Computed values

Compound	Symmetry	Theory	Energy above hull [meV/atom]	Cohesive energy [eV/atom]	Density [g/cm³]	Formation energy with spin-orbit coupling [eV/atom]
orthorhombic Cs2RbNpO5	Immm, No. 71	r²SCAN	5	4.68	5.72	-2.425
Ca2SnI6	P-31m	r²SCAN+rVV10	0.0	3.25	4.38	-1.388